DFT results

Formula  Space group  System  Theory  Remark  Result
Li₂AgAsSe₄  I-4  -  r²SCAN+rVV10  -  mean Bader atomic volume of lithium 3.9 Å³; mean Bader atomic volume of silver 23.6 Å³; mean Bader atomic volume of arsenic 18.0 Å³; mean Bader atomic volume of selenium 36.3 Å³
radium scandium fluoride RaScF₅  Cmcm  -  r²SCAN  -  mean Bader atomic volume of radium 25.6 Å³; mean Bader atomic volume of scandium 8.2 Å³; mean Bader atomic volume of fluorine 13.3 Å³
LiTiP₂O₇  P2₁  -  r²SCAN+U  -  C11 141 GPa; C12 47.2 GPa; C13 46.9 GPa; C22 118 GPa; C23 58.5 GPa; C33 123 GPa
hafnium zirconium nitride Hf₃ZrN  Cm  -  LDA  -  shear modulus 66 GPa; E-modulus 171 GPa
C₂₀H₂₄N₆NiO₄  P-1  -  r²SCAN+rVV10  -  volume 8.9 Å³ per atom
lithium magnesium platinum telluride Li₃MgPt₄Te₄  P-43m  -  r²SCAN+rVV10  -  compression modulus 92 GPa
Mg(NH3)2Cl2  C2/m  O on N's site  r²SCAN+rVV10 with HSE06 band edges  The perfect crystal gains by a distortion that a defect or a carrier set off in another calculation, so it is probably unstable at 0 K, and these numbers are for the undistorted form  ε(+1/-1) − Ev 3.53 eV; Ec − ε(+1/-1) 2.84 eV
GaAl₂N₂P  Cm  +1.2% (100) biaxial strain  GGA-PBEsol  -  softest optical mode frequency at q = 0 (negative if unstable) 151.0 cm-1; lattice thermal conductivity (κxx + κyy + κzz)/3 at 300 K 41.92 W m⁻¹ K⁻¹; average κL at 300 K (isotopically pure) 43.06 W m⁻¹ K⁻¹
intermetallic AuCu₂In  P4/mmm  at the lattice parameters of AuAg₂In  LDA  -  mean density of states in a window of roughly ±0.2 eV centred on EF 0.309 states/eV per atom; Fermi-surface average of vF 10.94 10⁵ m/s
bismuth titanium oxide Bi₂Ti₂O₇  C2/m  (110) surface plane, 5.6 Å slab  HSE06  -  nearest-neighbor distance averaged over all atoms 1.861 angstrom; height difference between the highest and lowest nuclei in the film 4.701 angstrom; shortest interatomic distance 1.714 angstrom
K₄H₂ClBr  P2/m  -  G0W0+BSE  -  binding energy of the lowest Q = 0 exciton 1.088 eV; excitation energy of the lowest-lying bright excitonic state 5.366 eV; n(589 nm) with excitonic effects 1.664
tungsten vanadium nitride W₄VN₅  P-6m2  -  HSE06  -  E_f -0.30 eV/atom